1. AuAlS2 (C2/m): r2SCAN meta-GGA volume of the conventional unit cell (Z = 2) 155.1 Å³
2. Sc2Pt7RhIn6 (Pm): DFT (PBEsol) conventional cell volume (16 atoms) 275.4 Å³
3. InGa2Al3Sb6 (P3m1): r2SCAN meta-GGA cell volume 362.1 Å³, number of atoms in the cell 12
4. RbMgIrCl6 (P312): PET-MAD-S 1.6 (machine-learned potential) unit cell volume 254.0 Å³, number of formula units Z 1